When HK<sub>3</sub>O<sub>11</sub>S<sub>3</sub> (space group P2<sub>1</sub>/c, No. 14) is calculated with r2SCAN meta-GGA, the formation energy is -1.75 eV atom⁻¹.
We ran TM on MnRhCoSi (space group F-43m) (remark: doubtful: it includes the strain energy of another functional's geometry) and found that its formation energy is -0.60 eV atom⁻¹.
We ran r²SCAN+rVV10 on C7H5F2NO2 (space group P212121) and found that its formation energy is -0.42 eV atom⁻¹.
We ran r²SCAN+rVV10 on C<sub>12</sub>H<sub>20</sub>Cl<sub>2</sub>PdS<sub>2</sub> (space group P-1, No. 2) and found that its formation energy is -0.19 eV atom⁻¹.
Experimentally, TaS2 (phase not stated) has a formation enthalpy of -84.6 kcal/mol, or -1.22 eV/atom (298 K). We ran DFT-LDA on TaS2 (space group P21/c) (remark: doubtful: it includes the strain energy of another functional's geometry) and found that its formation energy is -1.05 eV atom⁻¹.
We ran r²SCAN+rVV10 on Ag<sub>2</sub>AuGa<sub>6</sub>Ni<sub>3</sub>Pd<sub>3</sub> (space group R3, No. 146) and found that its formation energy is -0.28 eV atom⁻¹.
We ran r²SCAN+rVV10 on ordered Tl<sub>4</sub>Ba<sub>0.5</sub>Ca<sub>0.5</sub>Te<sub>3</sub> (space group I4/m, No. 87) and found that its formation energy is -0.76 eV atom⁻¹.
We ran r2SCAN meta-GGA on Al<sub>3</sub>Ca<sub>2</sub>Ni (space group R-3m, No. 166) and found that its formation energy is -0.34 eV atom⁻¹.